rhombohedral ZnTi2N3 (space group R3m, #160) | r2SCAN | net magnetic moment per formula unit: 0.00 μB